Formula & Symmetry & Case & Theory & Remark & Result & experimental value \\
\hline
Sc4Au2O & I4/mmm & - & r²SCAN & - & reflectance at a wavelength of 450 nm 49 %; reflectance at a wavelength of 550 nm 48 %; reflectance at a wavelength of 633 nm 42 %; reflectance at a wavelength of 650 nm 43 % & - \\
orthorhombic RuSbAs & Pmn2_1 & free carriers (electrons) & r2SCAN + spin-orbit coupling & The undoped crystal's own electrons and holes change the coefficient by 10 μV/K or more up to 10¹⁹ per cm³ at 600 K and up to 10²⁰ at 900 K, and the second set's often at heavier doping and lower temperature too. Those values, of which some even have their sign reversed, hang on the gap, and on giving electrons and holes the same relaxation time. r2SCAN usually makes a gap too narrow. HSE06 gives these bands a gap of 0.72 eV & peak relaxation-time-normalized power factor at 300 K 8.7 ×10¹⁰ W/(m K² s); peak relaxation-time-normalized power factor at 600 K 29 ×10¹⁰ W/(m K² s); peak relaxation-time-normalized power factor at 900 K 56 ×10¹⁰ W/(m K² s) & - \\
CsCl-type PrHg(110) deposited on cubic BAs(110) & - & - & r2SCAN+rVV10 & this method failed a lab check: work of separation & W_sep 1.81 J m-2 & - \\
hexagonal CdS(11-20) deposited on monoclinic SrSiO3(10-1) & - & - & r2SCAN+rVV10 & - & W_sep 0.61 J m-2; shortest interatomic distance across the interface 2.20 Å; interface dipole 0.83 eV & - \\
orthorhombic Rb2Th2S5 & Cmce & at 300 kelvin & r2SCAN+rVV10 & - & median phonon group velocity (heat-carrying modes, minimum-κ direction) 1.7 km/s; median lifetime of phonons carrying heat along the worst-conducting direction 17 ps & - \\
cubic ordered CoSi1.5Ge0.5 & Pn-3m & - & GGA-PBEsol & - & bulk modulus B_0 183 GPa & - \\
trigonal holmium oxysulfide & P-3m1 & (10-10) slab, terminated by a half layer of S, with HoO beneath, from the bulk band edges & HSE & 4f levels left out & surface ionization potential 6.68 eV & - \\
monoclinic ordered Mg0.5Hg0.5S & Cm & free holes & HSE06 + spin-orbit coupling & - & thermopower S with 1e+18 carriers/cm³ at 600 K 652 μV K⁻¹; thermopower S with 1e+19 carriers/cm³ at 600 K 455 μV K⁻¹; thermopower S with 1e+20 carriers/cm³ at 600 K 265 μV K⁻¹; thermopower S with 1e+21 carriers/cm³ at 600 K 119 μV K⁻¹ & - \\
Tl4InBr5 & I4/m & - & PET-MAD-S 1.6 (machine-learned potential) & - & formation energy from the elements -1.03 eV per atom & - \\
rhombohedral K2TlPu3O12 & R-3m & - & r2SCAN+U & - & energy above the convex hull 144 meV atom⁻¹; density 6.42 g/cm3 & - \\
tetragonal La2Ag2O2SeS & P4mm & free holes & HSE06 + spin-orbit coupling & - & thermopower S with 1e+18 carriers/cm³ at 600 K 601 μV K⁻¹; thermopower S with 1e+19 carriers/cm³ at 600 K 405 μV K⁻¹; thermopower S with 1e+20 carriers/cm³ at 600 K 226 μV K⁻¹; thermopower S with 1e+21 carriers/cm³ at 600 K 92 μV K⁻¹ & - \\
tetragonal Mg4HfZrPb2 & P4/mmm & - & rev-vdW-DF2 & doubtful: it includes the strain energy of another functional's geometry & E_mix (ref. Mg2HfPb and Mg2ZrPb, both P4/mmm) -0.232 meV atom⁻¹ & - \\
orthorhombic Y2MnFe2 & Pmmn & - & r²SCAN & - & mean Bader effective charge Q_B of Y 1.43 e; mean Bader effective charge Q_B of Mn -0.54 e; mean Bader effective charge Q_B of Fe -1.16 e & - \\
monoclinic Ca2HfZrN4 & P2/m & - & r²SCAN & - & upper limit of the phonon spectrum 641 1/cm; phonon band centre 334 1/cm; Θ_D from the first moment of the phonon DOS 642 K; largest gap in the phonon spectrum 0 1/cm; zero-point energy 62.2 meV atom⁻¹; specific isochoric heat capacity c_v at T = 298 K 0.389 J/g·K & - \\
monoclinic Fe2O5 & C2/m & - & r²SCAN & not the ground state; doubtful & lowest optical-branch frequency at the BZ center (negative for an imaginary mode) -92.93 1/cm & - \\
tetragonal In4PbBi3 & P4mm & - & r2SCAN+rVV10 & - & density 8.94 g/cm3; energy relative to competing phases 41 meV atom⁻¹; cohesive energy (E_coh) 2.66 eV per atom; N(E_F) 0.519 per eV per atom & - \\
triclinic C15H13NO5 & P1 & - & r2SCAN+rVV10 & - & mean Bader effective charge Q_B of C 0.18 e; mean Bader effective charge Q_B of H 0.12 e; mean Bader effective charge Q_B of O -0.91 e; mean Bader effective charge Q_B of N 0.37 e & - \\
rhombohedral LaInSe3 & R3m & - & PET-OMAD-S+D3(BJ) (machine-learned potential) & - & lowest optical-branch frequency at the BZ center (negative for an imaginary mode) 30.94 1/cm & - \\
tetragonal CuInSiS4 & I-4 & In-site vacancy & HSE & further charges may be stable & (1+/1−) charge transition level above the VBM 0.85 eV; (1+/1−) charge transition level below the CBM 1.87 eV; (1−/2−) charge transition level above the VBM 1.44 eV; (1−/2−) charge transition level below the CBM 1.28 eV; (2−/3−) charge transition level above the VBM 1.54 eV; (2−/3−) charge transition level below the CBM 1.18 eV & - \\
monoclinic Zr5C3Sn2 & C2/m & N substitutional on C (site 2 of 2), sublattice concentration 1/9 & r²SCAN & - & substitutional energy -1.54 eV & - \\
orthorhombic Mg3WN4 & Pmn2_1 & - & r²SCAN & - & average ħω_LO 84 meV & - \\
YSc2InN4 & Pmm2 & -2% biaxial strain in the (010) plane & revTPSS & - & computed bandgap energy 0.70 eV & - \\
hexagonal ZrAuIn & P6_3/mmc & (11-20) slab, thickness t = 7.2 Å & SevenNet-0 (machine-learned potential) & - & surface energy 0.86 J m-2 & - \\
glassy Ge37Sb6Se36.7Si6Te14.3 & - & - & HSE & a learned potential made the glass & computed bandgap without tail states 1.683 eV & - \\
film of cubic NaBr(100) on cubic PbSe(100) & - & - & r2SCAN+rVV10 with HSE06 band edges & - & valence band discontinuity ΔE_v (positive if higher in NaBr) -2.79 eV; conduction band discontinuity ΔE_c (positive if higher in NaBr) 2.24 eV & - \\
WRh9Ga2 & P4/mmm & - & r²SCAN & - & W 5d orbital occupancy per atom 4.7; occupied W 5d band centre relative to E_F -3.60 eV; Rh 4d orbital occupancy per atom 8.2; occupied Rh 4d band centre relative to E_F -2.80 eV; Ga 4s orbital occupancy per atom 1.1; occupied Ga 4s band centre relative to E_F -7.16 eV & - \\
tetragonal Ni4RhAl5 & P4/mmm & - & r²SCAN & - & bulk modulus B_0 184 GPa & - \\
triclinic Cs(H2SeO3)(HSeO3) & P1 & - & r²SCAN & - & computed bandgap energy 4.68 eV & Cs(H2SeO3)(HSeO3) (P-1): optical gap = 4.77 eV (single crystal, 293 K, optical absorption edge) \\
orthorhombic Ba3ScAlO6 & Cmmm & - & vdW-DF2 & doubtful: it includes the strain energy of another functional's geometry & energy relative to the ordered Cmcm structure 1.875 meV atom⁻¹ & - \\
trigonal HfZr3Sn2C2 & P3m1 & - & r²SCAN & - & L* value 75; CIELAB red-green coordinate a* 0.00; CIELAB b* -2; colour coordinate C* (CIELAB) 2 & - \\
spinel Y2MgS4 & - & - & GW (G0W0@r2SCAN) & - & computed bandgap energy 3.62 eV & Y2MgS4 (monoclinic): band gap = 2.38 eV \\
monoclinic HgZn2Te3 & Cc & - & r²SCAN & - & high-frequency dielectric constant ε_∞ (r2SCAN) 9.30 & - \\